Formula & Symmetry & Case & Functional & Remark & Result \\
\hline
PrIrP & I4₁md, #109 & - & r²SCAN & - & bulk modulus B_0 145 GPa \\
Pnma Ir2Si(010) on P-4m2 CdZnTe2(100) [zincblende (110)] & - & - & r2SCAN+rVV10 & this method failed a lab check: work of separation & W_sep 1.73 J/m^2 \\
Sr6ZrO8 & Fm-3m & at 300 K & r²SCAN & - & upper cut-off frequency enclosing 50% of the integrated spectral thermal conductivity κ(ω) 52 cm⁻¹; upper cut-off frequency enclosing 90% of the integrated spectral thermal conductivity κ(ω) 152 cm⁻¹ \\
C5H3AgO3 & P21/c & - & r2SCAN+rVV10 & - & ratio of bulk to shear moduli (K/G) 2.74; longitudinal sound velocity 3.30 km s⁻¹; v_t 1.63 km s⁻¹; mean sound velocity v_m 1.83 km s⁻¹; Debye temperature 251 K; minimal lattice thermal conductivity (k_min) 0.77 W/(m·K) \\
BaNpO4 & Pbcm & - & r2SCAN+rVV10 & - & average volume per atom 15.7 Å³ per atom \\
cubic cadmium sulfide (110)/AlInP₂ (112) [zincblende (110)] junction, fit 2 & - & - & r2SCAN+rVV10 with HSE06 band edges & not checked against measurements & valence-band offset (film minus the substrate) -0.79 eV; conduction-band offset (film minus the substrate) -0.87 eV \\
K₁₆Cd₈Te₁₅ & P1, #1 & - & r2SCAN+rVV10 & - & average volume per atom 37.6 Å³ per atom \\
CaIn₅Bi₂ & Pbam, #55 & - & r2SCAN+rVV10 & - & avg. Bader charge (Ca) 1.35 e; avg. Bader charge (In) -0.03 e; avg. Bader charge (Bi) -0.60 e \\
AgCuHgGeSe₄ & I-4, #82 & neutral selenium vacancy (V_Se), 32-atom host supercell, chemical potentials taken from the elemental phases & r2SCAN+SOC & doubtful: it includes the strain energy of another functional's geometry & defect formation energy 1.68 eV \\
LaAgSn & P6₃mc, #186 & - & r²SCAN & - & elastic constant C11 130 GPa; elastic constant C12 55.4 GPa; elastic constant C13 44.6 GPa; elastic constant C33 74.3 GPa; elastic constant C44 45.2 GPa \\
high-temperature clinoenstatite (MgSiO3) & C2/c & Co on Mg's site, site 4e at 0 0.1 0.25, in the growth that favours it most & r2SCAN with HSE06 band edges & further charges may be stable & formation energy in the +2 charge state with the Fermi level at the valence band maximum -1.54 eV; formation energy in the +1 charge state with the Fermi level at the valence band maximum -1.48 eV; formation energy in the 0 charge state with the Fermi level at the valence band maximum 0.48 eV; formation energy in the -1 charge state with the Fermi level at the valence band maximum 6.15 eV \\
La₃Ag₃Bi₄ & I-43d, #220 & - & r2SCAN+rVV10 & - & number of electrons in occupied 5d states per La atom 2.1; La 5d-band center vs. VBM (occupied states) -2.10 eV; number of electrons in occupied 4f states per La atom 0.2; La 4f-band center vs. VBM (occupied states) -1.36 eV; number of electrons in occupied 4d states per Ag atom 9.7; Ag 4d-band center vs. VBM (occupied states) -5.20 eV \\
CaAlSiH & P3m1, #156 & (01-13) slab & r²SCAN & may be polar & specific surface energy 0.96 J/m^2 \\
SrCd₂MnF₈ & I-4, #82 & - & r2SCAN+U & - & θ_CW -0.85 K \\
TaAlB₄ & P6/mmm, #191 & - & r2SCAN+rVV10 & - & bulk modulus B_0 242 GPa \\
AgFeTi₃O₈ & Cm, #8 & - & r²SCAN & - & largest local magnetic moment (spin contribution) 4.050 μB \\